compound & symmetry & system & method & result \\
\hline
TiW$_2$Ni & #123 & - & r2SCAN & calculated band gap 0.00 eV \\
TaAs$_2$ & #12 & uniaxial [010] strain of +1.5% & SOGGA & average volume per atom 17.6 Å3/atom \\